[r²SCAN+rVV10] BiGeTe3 in #162, neutral Ge vacancy defect (v_{Ge}), Ge-rich chemical potentials: formation enthalpy = 1.69 eV
[DFT-r2SCAN] TaLaCa2N4 in #31: mean Ca on-site force constant = 140 N/m, mean La on-site force constant = 185 N/m, mean Ta on-site force constant = 596 N/m, mean N on-site force constant = 206 N/m
[DFT-r2SCAN] YAm2TaO6 in P21/c: net magnetic moment μ = 0.00 μ_B/atom
[r²SCAN+rVV10] AuBa3As in #12: mean Bader atomic volume of barium = 31.9 Å³, mean Bader atomic volume of gold = 46.7 Å³, mean Bader atomic volume of arsenic = 43.2 Å³
[DFT-HSE06] AlZnCoRh in #216: DOS within ~0.2 eV of EF = 0.238 states/eV per atom, avg. Fermi velocity vF = 9.267 10⁵ m/s
[r²SCAN+U] Co3O4 in Fd-3m, at 600 K: median heat-carrier MFP = 75 nm, median group velocity of heat-carrying phonons = 4.0 km s⁻¹, median τph (heat carriers) = 18 ps
[HISS] AgPd5Si in #123: DOS within ~0.4 eV of EF = 0.232 states/eV per atom
[DFT-r2SCAN] RuMgGe4 in #140: Vzz at the Mg nucleus = -2.59 ×10²¹ V/m², η of the EFG at Mg = 0.00, Mg quadrupolar coupling constant CQ (absolute value) = 12.4 MHz, highest NQR transition frequency for Mg = 3.73 MHz, Vzz at the Ru nucleus = 0.62 ×10²¹ V/m², η of the EFG at Ru = 0.00
[DFT-r2SCAN] AgMo4 in #87: incompressibility = 224 GPa
[DFT-HSE06] Ba2PdNpS6 in C2/m: calculated direct gap Eg^dir = 1.24 eV
[DFT-r2SCAN] InZn3Pd4 in #166: interband imaginary permittivity ε″ at 3 eV = 5.9, interband imaginary permittivity ε″ at 5 eV = 6.3
[DFT-r2SCAN] matlockite (lead chlorofluoride): shear modulus μ = 21.0 GPa, E-modulus = 55.9 GPa, Poisson's ratio σ = 0.33, density = 7.09 g/cm³, K = 53.6 GPa, universal anisotropic index = 0.34 [experiment: density 7.111 g/cm³ (matlockite, calculated from cell, X-ray)]